DFT results

Task: estimate the DFT (r2SCAN) result for monoclinic ordered HfGe0.5Si0.5O4 (#12).
Answer: unit cell volume 537.1 Å³ and number of atoms in the cell 48

Task: estimate the rev-vdW-DF2 result for H6SeSBr2 (R3m).
Answer: unit cell volume (hexagonal axes) 471.4 Å³, number of formula units Z 3 and volume per atom 15.71 Å³

Task: estimate the DFT-PBEsol result for rhombohedral CdZnO2 (cadmium zinc oxide) (#160).
Answer: unit cell volume (hexagonal axes) 165.3 Å³ and number of formula units Z 3

Task: estimate the hybrid DFT (HSE06) result for Li4HfPtO6 (C2).
Answer: unit cell volume (24 atoms) 228.5 Å³

Q: What does DFT-PBE give for tetragonal Hf3Ge2 (hafnium germanide) (#127)?
A: The unit cell volume is 190.7 Å³, the number of atoms in the cell is 10 and the volume per atom is 19.07 Å³.

Q: What does SevenNet-l3i5 (machine-learned potential) give for tetragonal Ca-Mg compound Ca3Mg4 (#139)?
A: The unit cell volume is 427.7 Å³ and the number of formula units Z is 2.

Task: estimate the PET-MAD-S 1.6 (machine-learned potential) result for tetragonal LaOs2Cu2C (lanthanum osmium copper carbide) (#123).
Answer: unit cell volume 92.89 Å³, number of atoms in the cell 6 and volume per atom 15.48 Å³

Task: estimate the hybrid DFT (HSE06) result for K2YbCl4 (I4/mmm).
Answer: unit cell volume 467.8 Å³ and number of atoms in the cell 14

Task: estimate the DFT (r2SCAN) result for monoclinic Pt-Cu compound PtCu5 (#12).
Answer: unit cell volume (Z = 2) 147.0 Å³

Task: estimate the DFT (r2SCAN) result for cubic CaTiF6 (calcium titanium fluoride) (#225).
Answer: unit cell volume (Z = 4) 559.7 Å³

Task: estimate the HSEsol result for orthorhombic Ti-Nb-Mo compound TiNb2Mo3 (#65).
Answer: unit cell volume (12 atoms) 190.2 Å³ and volume per atom 15.85 Å³

Task: estimate the DFT-PBEsol result for triclinic Ru-Al-In compound Ru4Al3In9 (#1).
Answer: unit cell volume 330.4 Å³, number of formula units Z 1 and volume per atom 20.65 Å³

Q: What does DFT-PBEsol give for trigonal Al2B2P3As (#156)?
A: The unit cell volume is 129.7 Å³ and the number of formula units Z is 1.

Task: estimate the HSE06+D3(BJ) result for C10H12Br2CuN4O2 (P-1).
Answer: unit cell volume (31 atoms) 333.2 Å³ and volume per atom 10.75 Å³

Q: What does DFT (r2SCAN) give for tetragonal ScCo2P2 (scandium cobalt phosphide) (#139)?
A: The unit cell volume is 126.7 Å³ and the number of formula units Z is 2.

Q: What does DFT (r2SCAN) give for orthorhombic ZnMnPt2O6 (zinc manganese platinum oxide) (#65)?
A: The unit cell volume is 219.0 Å³ and the number of atoms in the cell is 20.

Task: estimate the DFT (r2SCAN) result for orthorhombic Ca2ZnMoN4 (calcium zinc molybdenum nitride) (#31).
Answer: unit cell volume 240.3 Å³ and number of formula units Z 2

Task: estimate the DFT (r2SCAN) result for L12 Pt3Ga.
Answer: unit cell volume 59.81 Å³, number of atoms in the cell 4 and volume per atom 14.95 Å³

Task: estimate the DFT (LDA) result for triclinic BaBO3 (#1).
Answer: unit cell volume (10 atoms) 147.1 Å³ and volume per atom 14.71 Å³

Task: estimate the SevenNet-0 (machine-learned potential) result for monoclinic Ba3In2As4 (barium indium arsenide) (#12).
Answer: unit cell volume 582.1 Å³ and number of formula units Z 2

Q: What does r2SCAN+rVV10 give for Sr2NiCu (P63/mmc)?
A: The unit cell volume (8 atoms) is 235.2 Å³.

Task: estimate the hybrid DFT (HSE06) result for orthorhombic BaY2NiO5 (barium yttrium nickel oxide) (#71) (remark: not the ground state).
Answer: unit cell volume (Z = 2) 244.7 Å³

Q: What does DFT-PBEsol give for NbP (P-6m2)?
A: The unit cell volume (Z = 1) is 31.18 Å³.

Task: estimate the PET-OMat-S (machine-learned potential) result for orthorhombic Sc2AlN3 (scandium aluminum nitride) (#71).
Answer: unit cell volume (12 atoms) 127.2 Å³

Q: What does r2SCAN+rVV10 give for tetragonal Be3Te2Cl2 (#122)?
A: The unit cell volume is 2533 Å³ and the number of atoms in the cell is 112.

Task: estimate the DFT (r2SCAN) result for monoclinic Ba-Sr-Ca compound Ba6Sr5Ca (#12).
Answer: unit cell volume 1431 Å³ and number of formula units Z 2

Task: estimate the DFT (r2SCAN) result for monoclinic LiSmO2 (lithium samarium oxide) (#12).
Answer: unit cell volume (Z = 4) 190.1 Å³

Q: What does DFT (r2SCAN) give for Cs2KHfOF5 (I4mm)?
A: The unit cell volume is 398.4 Å³, the number of atoms in the cell is 20 and the volume per atom is 19.92 Å³.

Q: What does r2SCAN+rVV10 give for orthorhombic Ba-Pd-Cu compound Ba4Pd3Cu (#25)?
A: The unit cell volume (Z = 1) is 241.8 Å³.

Q: What does DFT-PBE give for orthorhombic BaSiN2 (#64)?
A: The unit cell volume (32 atoms) is 496.0 Å³.

Q: What does DFT-PBEsol give for PtPd4RuSi3 (Pm)?
A: The unit cell volume is 126.7 Å³, the number of formula units Z is 1 and the volume per atom is 14.08 Å³.

Q: What does DFT-PBEsol give for monoclinic ordered MgGe0.5Si0.5O3 (#9)?
A: The unit cell volume (40 atoms) is 421.8 Å³.